First-principles data

PtZrSi (space group Pnma), holes in the valence band by r2SCAN with spin–orbit coupling (remark: The undoped crystal's own electrons and holes change the coefficient by 10 μV/K or more up to 10²¹ per cm³ at 300 K, up to 10²¹ at 600 K and up to 10²¹ at 900 K, and the second set's often at heavier doping and lower temperature too. Those values, of which some even have their sign reversed, hang on the overlap, and on giving electrons and holes the same relaxation time. HSE06 gives these bands no gap) => peak thermoelectric power factor per relaxation time at room temperature 10 ×10¹⁰ W/(m K² s), peak thermoelectric power factor per relaxation time at 600 K 12 ×10¹⁰ W/(m K² s), peak thermoelectric power factor per relaxation time at 900 K 7.0 ×10¹⁰ W/(m K² s)
ReLiO2F4 (space group P-421m), holes in the valence band by HSE06 with spin–orbit coupling (remark: The holes are so heavy that they may hop rather than move in bands, which the calculation assumes) => peak thermoelectric power factor per relaxation time at room temperature 3.0 ×10¹⁰ W/(m K² s), peak thermoelectric power factor per relaxation time at 600 K 1.7 ×10¹⁰ W/(m K² s), peak thermoelectric power factor per relaxation time at 900 K 1.2 ×10¹⁰ W/(m K² s)
Na2SrMgP2O8 (space group C2/c), CB electrons by r2SCAN with spin–orbit coupling => peak thermoelectric power factor per relaxation time at room temperature 2.9 ×10¹⁰ W/(m K² s), peak thermoelectric power factor per relaxation time at 600 K 8.1 ×10¹⁰ W/(m K² s), peak thermoelectric power factor per relaxation time at 900 K 15 ×10¹⁰ W/(m K² s)
soluble anhydrite (CaSO4) (space group P6422), CB electrons by HSE06 with spin–orbit coupling => peak thermoelectric power factor per relaxation time at room temperature 3.3 ×10¹⁰ W/(m K² s), peak thermoelectric power factor per relaxation time at 600 K 9.0 ×10¹⁰ W/(m K² s), peak thermoelectric power factor per relaxation time at 900 K 16 ×10¹⁰ W/(m K² s)
TiSiO4 (space group F-43m), holes in the valence band by HSE06 with spin–orbit coupling => peak thermoelectric power factor per relaxation time at room temperature 40 ×10¹⁰ W/(m K² s), peak thermoelectric power factor per relaxation time at 600 K 66 ×10¹⁰ W/(m K² s), peak thermoelectric power factor per relaxation time at 900 K 80 ×10¹⁰ W/(m K² s)
GaMg2AgTe4 (space group I-42m), CB electrons by r2SCAN with spin–orbit coupling => peak thermoelectric power factor per relaxation time at room temperature 6.3 ×10¹⁰ W/(m K² s), peak thermoelectric power factor per relaxation time at 600 K 18 ×10¹⁰ W/(m K² s), peak thermoelectric power factor per relaxation time at 900 K 29 ×10¹⁰ W/(m K² s)
VO2F (space group Pnma), CB electrons by r2SCAN with spin–orbit coupling => peak thermoelectric power factor per relaxation time at room temperature 8.6 ×10¹⁰ W/(m K² s), peak thermoelectric power factor per relaxation time at 600 K 13 ×10¹⁰ W/(m K² s), peak thermoelectric power factor per relaxation time at 900 K 12 ×10¹⁰ W/(m K² s)
Bi3ScS6 (space group R-3), electrons by HSE06 with spin–orbit coupling => peak thermoelectric power factor per relaxation time at room temperature 7.3 ×10¹⁰ W/(m K² s), peak thermoelectric power factor per relaxation time at 600 K 11 ×10¹⁰ W/(m K² s), peak thermoelectric power factor per relaxation time at 900 K 11 ×10¹⁰ W/(m K² s)
InMg2AgTe4 (space group I-42m), CB electrons by HSE06 with spin–orbit coupling => (S²σ/τ)_max at room temperature subject to abs(S) ≥ 100 μV/K 1.6 ×10¹⁰ W/(m K² s), (S²σ/τ)_max at T = 600 K subject to abs(S) ≥ 100 μV/K 11 ×10¹⁰ W/(m K² s)
TiBa2O4 (space group P21/c), holes in the valence band by r2SCAN with spin–orbit coupling => peak thermoelectric power factor per relaxation time at room temperature 5.4 ×10¹⁰ W/(m K² s), peak thermoelectric power factor per relaxation time at 600 K 7.8 ×10¹⁰ W/(m K² s)
In2Ag2GeSe6 (space group Cc), CB electrons by HSE06 with spin–orbit coupling => peak thermoelectric power factor per relaxation time at room temperature 1.7 ×10¹⁰ W/(m K² s), peak thermoelectric power factor per relaxation time at 600 K 4.6 ×10¹⁰ W/(m K² s), peak thermoelectric power factor per relaxation time at 900 K 8.7 ×10¹⁰ W/(m K² s)
SnAu2BaSeS3 (space group P1), CB electrons by HSE06 with spin–orbit coupling => peak thermoelectric power factor per relaxation time at room temperature 6.0 ×10¹⁰ W/(m K² s), peak thermoelectric power factor per relaxation time at 600 K 12 ×10¹⁰ W/(m K² s), peak thermoelectric power factor per relaxation time at 900 K 17 ×10¹⁰ W/(m K² s)
Ti2HfO6 (space group C2/m), CB electrons by HSE06 with spin–orbit coupling => peak thermoelectric power factor per relaxation time at room temperature 9.5 ×10¹⁰ W/(m K² s), peak thermoelectric power factor per relaxation time at 600 K 23 ×10¹⁰ W/(m K² s), peak thermoelectric power factor per relaxation time at 900 K 34 ×10¹⁰ W/(m K² s)
orthorhombic TaNaO3 (space group Pnma), holes in the valence band by r2SCAN with spin–orbit coupling => peak thermoelectric power factor per relaxation time at room temperature 32 ×10¹⁰ W/(m K² s), peak thermoelectric power factor per relaxation time at 600 K 56 ×10¹⁰ W/(m K² s), peak thermoelectric power factor per relaxation time at 900 K 67 ×10¹⁰ W/(m K² s)
ordered Cd0.75Zn0.25Te (space group P-43m), CB electrons by HSE06 with spin–orbit coupling => peak thermoelectric power factor per relaxation time at room temperature 1.3 ×10¹⁰ W/(m K² s), peak thermoelectric power factor per relaxation time at 600 K 3.4 ×10¹⁰ W/(m K² s), peak thermoelectric power factor per relaxation time at 900 K 6.2 ×10¹⁰ W/(m K² s)
NbAlO4 (space group P2/c), CB electrons by HSE06 with spin–orbit coupling => (S²σ/τ)_max at room temperature subject to abs(S) ≥ 100 μV/K 12 ×10¹⁰ W/(m K² s)